First-principles data

Compound; Space group; System; Method; Remark; Result
MoAl5; P6322; at 300 K; r2SCAN meta-GGA; -; "cubic anharmonic force as a percentage of the harmonic force at classical thermal displacements 14; four-phonon share of heat-carrying phonon scattering in per cent 5; percent of lattice heat conduction due to interband phonon tunneling 3"
C6H16Ag2Br4N2; P21/c, monoclinic; -; r2SCAN+rVV10; -; enthalpy of formation -0.31 eV per atom
RhCa2SrO6; P21/c, monoclinic; -; r2SCAN meta-GGA; -; ⟨μ_spin(Rh)⟩ including induced moments 3 μ_B
amorphous Sn43Ga34Zn23 oxide; -; -; r2SCAN with HSE06's shift; a learned potential made the glass; n (λ = 633 nm) 1.996
YbBa2SeO6; Fm-3m, cubic; -; r2SCAN meta-GGA; -; "convex hull distance ΔE_hull 101 meV per atom; E_coh per atom 4.97 eV per atom; mass density 7.31 g/cm³; ΔE_f with SOC -2.415 eV per atom"
ordered LiTe0.75S0.25; P1, triclinic; -; r2SCAN+D3(BJ)-ATM; doubtful: it includes the strain energy of another functional's geometry; excess enthalpy over a mechanical mixture of P-1 LiS and P-1 LiTe 26.08 meV per atom
CrTi2; Cmcm, orthorhombic; at 4 GPa; DFT (PBEsol); -; electronic density of states near the Fermi level (within about 0.2 eV) 1.384 states/eV per atom
Pbcn V2C(010) on Cmc21 Si2N2O(010); -; -; r2SCAN+rVV10; this method failed a lab check: work of separation; work of separation per unit area 3.83 J/m²
AlGa6; P4/mmm, tetragonal; -; r2SCAN meta-GGA; -; "real part ε_1 of the complex permittivity for 633 nm light -59; dielectric loss factor ε″ at 633 nm wavelength 32"
NpCsS2; P63/mmc, hexagonal; -; r2SCAN+rVV10; -; J_s 0.38 T
Ga2InTe4 (101) surface; I-42m, tetragonal; 10.9 Å thick film; HSE06 hybrid DFT; -; calculated direct band gap 0.340 eV
K2NaCoC6N6 (001) surface; P21/c, monoclinic; top layer N, then K and C; r2SCAN meta-GGA; -; surface relaxation Δz of the outer N atoms (relative to the slab center, outward positive) 0.00 Å
Au3Hf; Pmmn, orthorhombic; -; PBEsol + spin-orbit coupling; -; ρ(300 K) 23.0 micro-ohm cm
ZrInAuTe3; Cmcm, orthorhombic; -; r2SCAN+rVV10; -; "V_zz(In) 0.44 ×10²¹ V/m²; electric field gradient asymmetry η at the indium nucleus 0.79; magnitude of C_Q(In) 8.21 MHz; position of the highest-frequency peak in the indium NQR spectrum 1.30 MHz; V_zz(Zr) -5.32 ×10²¹ V/m²; electric field gradient asymmetry η at the zirconium nucleus 0.63"
AgInTeSe; Cc; Ag on In's site; r2SCAN+rVV10 with HSE06 band edges; further charges may be stable; "double acceptor level (−1/−2) above E_v 0.85 eV; double acceptor level (−1/−2) below E_c 0.07 eV"
Ga2CuAuSe4; I-4, tetragonal; -; HSE06 hybrid DFT; -; calculated VBM–CBM gap 0.88 eV